SrIrNi (No. 74), under uniaxial strain of +1.6% in the [100] direction, other dimensions fixed; r2SCAN; density of states within about 0.2 eV of the Fermi energy: 0.721 states/eV per atom; energy relative to the unstrained structure: 3.175 meV per atom; σ (uniaxial, tension positive): 3.199 GPa
C$_{16}$H$_{14}$Cu$_2$I$_2$S$_2$ (No. 2); r2SCAN+rVV10; elastic constant C$_{45}$: 0.2 GPa; elastic constant C$_{46}$: -0.9 GPa; elastic constant C$_{56}$: -2.2 GPa